- Ca₃ZnSc₃S₈ (R-3m, rhombohedral): r2SCAN meta-GGA Bader partial charge averaged over Ca sites 1.49 e, Bader partial charge averaged over Zn sites 1.03 e, Bader partial charge averaged over Sc sites 1.83 e, Bader partial charge averaged over S sites -1.37 e
- KOs₂O₆ (P-1, triclinic): r2SCAN meta-GGA Bader partial charge averaged over K sites 0.89 e, Bader partial charge averaged over Os sites 2.41 e, Bader partial charge averaged over O sites -0.95 e
- MnF2 (Pbcn): r²SCAN+U Bader partial charge averaged over Mn sites 1.66 e, Bader partial charge averaged over F sites -0.83 e
- Mg3Cu2Al7 (R-3m): r2SCAN meta-GGA Bader partial charge averaged over Mg sites 1.57 e, Bader partial charge averaged over Cu sites -2.45 e, Bader partial charge averaged over Al sites 0.03 e
- C₁₅H₁₈Br₃ClO₃ (C2, monoclinic): r²SCAN+rVV10 Bader partial charge averaged over O sites -1.09 e, Bader partial charge averaged over Br sites -0.14 e, Bader partial charge averaged over Cl sites -0.30 e
- La₃Ni₂PtSn₃ (P-62m, hexagonal): r2SCAN meta-GGA Bader partial charge averaged over La sites 1.35 e, Bader partial charge averaged over Ni sites -0.91 e, Bader partial charge averaged over Pt sites -1.42 e, Bader partial charge averaged over Sn sites -0.27 e
- LaY2In2 (P-1): r2SCAN meta-GGA Bader partial charge averaged over La sites 1.12 e, Bader partial charge averaged over Y sites 1.07 e, Bader partial charge averaged over In sites -1.63 e
- RbPb3Cl7 (C2/m): r²SCAN+rVV10 Bader partial charge averaged over Rb sites 0.88 e, Bader partial charge averaged over Pb sites 1.34 e, Bader partial charge averaged over Cl sites -0.70 e